DFT results

Formula  Symmetry  Functional  Effective mass of conduction electrons within the a–b plane [m0]  Electron effective mass along c [m0]
LiMg4Fe2H13  P63/mmc  r2SCAN  0.97  1.3